Calculated properties

We ran DFT-PBEsol on In₃PAsSb (Cm, monoclinic) and found that its volume of the unit cell (Z = 2) is 350.5 Å³.